DFT results

r2SCAN meta-GGA predicts that ordered Ba0.5Sr0.5Pd in Amm2, orthorhombic has a σ_abs/V for a small spherical nanoparticle in water at λ = 400–700 nm of 21 μm²/μm³ and a σ_abs/V for a small spherical nanoparticle in water at λ = 700–1350 nm of 7.2 μm²/μm³.

r²SCAN+rVV10 with HSE06 band edges predicts that a Rh vacancy in RhSF in P3m1, trigonal (at the chemical potential limit most favorable to the defect) has a defect formation enthalpy with the Fermi energy at midgap of 2.02 eV.

r²SCAN+U predicts that KPuVO5 in C2/c, monoclinic has a mean net atomic charge of K from Bader analysis of 0.87 e, a mean net atomic charge of Pu from Bader analysis of 2.51 e, a mean net atomic charge of V from Bader analysis of 2.29 e and a mean net atomic charge of O from Bader analysis of -1.13 e.

HSE06 hybrid DFT predicts that CdHfO3 (cadmium hafnate) in Cmcm, orthorhombic has a lowest zone-center optical phonon frequency (negative if imaginary) of 42.49 cm^-1.